PtRhNb₂ (P4/mmm)
functional: DFT-r2SCAN
hull distance: 0.0 meV per atom
cohesive energy per atom: 6.61 eV/atom
density of states at the Fermi level: 0.71 per eV per atom
Sommerfeld constant without mass enhancement: 6.72 mJ/(mol K²)
crystal density: 12.65 g/cc
E_form (SOC): -0.608 eV/atom

Tc₂O₅ (C2/c)
functional: DFT-r2SCAN
hull distance: 18 meV per atom
cohesive energy per atom: 5.35 eV/atom
density of states at the Fermi level: 0.50 per eV per atom
Sommerfeld constant without mass enhancement: 8.19 mJ/(mol K²)
crystal density: 5.95 g/cc

Ba₄SeSI₂ (P2/m)
functional: r2SCAN+rVV10
hull distance: 1 meV per atom
cohesive energy per atom: 4.23 eV/atom
density of states at the Fermi level: 0.48 per eV per atom
Sommerfeld constant without mass enhancement: 9.04 mJ/(mol K²)
crystal density: 5.05 g/cc
E_form (SOC): -2.025 eV/atom

Ag5Au2Zn12 (C2/m)
functional: DFT-r2SCAN
hull distance: 50 meV per atom
cohesive energy per atom: 2.10 eV/atom
density of states at the Fermi level: 0.23 per eV per atom
Sommerfeld constant without mass enhancement: 10.3 mJ/(mol K²)
crystal density: 9.56 g/cc
E_form (SOC): -0.061 eV/atom

Cu₁₆BiB₁₅Se₃₂ (I4̄)
functional: r2SCAN, harmonic
ratio of upper to lower edge energy of the lowest-energy phonon gap with the r2SCAN meta-GGA (taken as 1 if gapless): 1.03
DFT-r2SCAN zero point energy: 45.4 meV per atom
phonon entropy at 298 K calculated with r2SCAN: 1850 J/(mol K)

ordered MgIn₃.₇₅Ga₀.₂₅ (P4/mmm)
functional: DFT-r2SCAN
cohesive energy per atom: 2.32 eV/atom
density of states at the Fermi level: 0.39 per eV per atom
Sommerfeld constant without mass enhancement: 4.55 mJ/(mol K²)
crystal density: 6.45 g/cc

VNi₂AgS₄ (P4̄2m), -1.2% uniaxial strain parallel to [110]
functional: PBEsol+DMFT
Sommerfeld coefficient γ: 66.280 mJ/(mol K²)

Pt₄La₃Ge₆ (P2₁/m)
functional: DFT-r2SCAN
hull distance: 0.0 meV per atom
cohesive energy per atom: 5.47 eV/atom
density of states at the Fermi level: 0.37 per eV per atom
Sommerfeld constant without mass enhancement: 11.3 mJ/(mol K²)
crystal density: 10.26 g/cc
E_form (SOC): -1.015 eV/atom

LaCaS₂ (P4/mmm)
functional: DFT-PBEsol
softest optical mode frequency at q = 0 (negative if unstable): 110.2 cm-1
mean linear expansion coefficient α at 300 K: 11.21 ppm/K
linear thermal expansivity normal to the c-axis at 300 K: 11.33 ppm/K
c-axis coefficient of thermal expansion (CTE) at 300 K: 10.97 ppm/K
Grüneisen coefficient at a temperature of 300 K: 1.558
C_p at 300 K: 95.08 J/(mol K)

ScPd2Ge3 (I4/mmm)
functional: DFT-r2SCAN
hull distance: 128 meV per atom
cohesive energy per atom: 4.48 eV/atom
density of states at the Fermi level: 0.44 per eV per atom
Sommerfeld constant without mass enhancement: 6.24 mJ/(mol K²)
crystal density: 7.44 g/cc

Be(OH)2 (P212121)
functional: DFT-r2SCAN
C_V,m at 50 K: 3.5 J/(mol K)
C_V,m at 100 K: 14.0 J/(mol K)
C_V,m at 200 K: 36.5 J/(mol K)
C_V,m at 298 K: 56.0 J/(mol K)
C_V,m at 600 K: 87.5 J/(mol K)
C_V,m at 1000 K: 102.0 J/(mol K)
observed: heat capacity 62.1 J/(mol K) (298 K)

Ga₄AuSr (Cmcm)
functional: DFT-r2SCAN
hull distance: 112 meV per atom
cohesive energy per atom: 3.15 eV/atom
density of states at the Fermi level: 0.24 per eV per atom
Sommerfeld constant without mass enhancement: 3.36 mJ/(mol K²)
crystal density: 7.67 g/cc
E_form (SOC): -0.402 eV/atom

Ga₄PdMg₅ (P4/mmm)
functional: DFT-r2SCAN
hull distance: 55 meV per atom
cohesive energy per atom: 2.65 eV/atom
density of states at the Fermi level: 0.31 per eV per atom
Sommerfeld constant without mass enhancement: 7.3 mJ/(mol K²)
crystal density: 4.68 g/cc

In₂EuAs₂ (P6₃/mmc)
functional: r2SCAN+rVV10
hull distance: 0.0 meV per atom
cohesive energy per atom: 3.56 eV/atom
density of states at the Fermi level: 0.02 per eV per atom
Sommerfeld constant without mass enhancement: 0.25 mJ/(mol K²)
crystal density: 6.45 g/cc
observed: density 6.438 g/cm³ (hexagonal, single crystal, 90 K, calculated from X-ray cell)

CuRuCoTa (Pmmm)
functional: DFT-r2SCAN
hull distance: 89 meV per atom
cohesive energy per atom: 5.84 eV/atom
density of states at the Fermi level: 0.41 per eV per atom
Sommerfeld constant without mass enhancement: 3.84 mJ/(mol K²)
crystal density: 12.65 g/cc
E_form (SOC): -0.129 eV/atom

(Al₂O₃)₀.₂₇₁(Na₂O)₀.₂₃₃(SiO₂)₀.₂₅₆(ZrO₂)₀.₂₄₁ glass
functional: r2SCAN+rVV10
remark: a learned potential made the glass
vibrational entropy S_vib at 300 K: 2.15 k_B per atom
zero-point energy (ZPE): 80.2 meV per atom